Computed values

compound & space group & functional & result \\
\hline
AgIn3Sb2Te2 & P-4m2, #115 & r2SCANh & conventional cell volume 275.4 Å³; number of formula units Z 1 \\
HfMoCO & P3m1, #156 & LDA & conventional cell volume 43.78 Å³; number of atoms in the cell 4 \\
ZnHg2STe2 & P3m1, #156 & PBEsol & conventional cell volume (Z = 1) 174.8 Å³ \\
manganese(II) tellurite & Pnma, #62 & r2SCAN+U & conventional cell volume 262.8 Å³; number of formula units Z 4 \\
Mg-Y-Cu compound Mg3YCu4 & P4/mmm, #123 & r²SCAN & conventional cell volume (8 atoms) 135.0 Å³ \\
lithium nickel germanide LiNi16Ge15 & Pm, #6 & r²SCAN & conventional cell volume (32 atoms) 423.4 Å³; volume per atom 13.23 Å³ \\
cesium gadolinium cadmium selenide CsGdCdSe3 & Cmcm, #63 & PBE & conventional cell volume 801.1 Å³; number of atoms in the cell 24 \\
NaV3(BO3)2(CO3)2 & P-1, #2 & r²SCAN & conventional cell volume (20 atoms) 189.0 Å³ \\
copper mercury tin telluride Cu2HgSnTe4 & I-42m, #121 & HSE06 & conventional cell volume 487.3 Å³; number of formula units Z 2 \\
Hf-Pd-Ni compound HfPdNi & I4mm, #107 & r2SCAN+rVV10 & conventional cell volume (Z = 2) 91.22 Å³; volume per atom 15.20 Å³ \\
Nb2Ru2CN2 & Imm2, #44 & r²SCAN & conventional cell volume 158.2 Å³; number of formula units Z 2 \\
CuPt-ordered InGaAs2 & - & PET-OMat-S+D3(BJ) (machine-learned potential) & conventional cell volume (hexagonal axes, 12 atoms) 309.4 Å³ \\